Calculated properties

| crystal | space group | method | scattering efficiency per unit path length and solid angle of the strongest Raman peak [×10⁻⁹ per cm per sr] | total Raman scattering efficiency S [×10⁻⁹ per cm per sr] | average ion-clamped dielectric constant |
|---|---|---|---|---|---|
| cubic SrHfO3 | Pm-3m | r2SCAN meta-GGA | 0 | 0 | 4.07 |